DFT results

crystal; symmetry; theory; magnetic moment [μB/formula unit]
Sc3Li2NaF12; P3, No. 143; DFT (r2SCAN); 0.00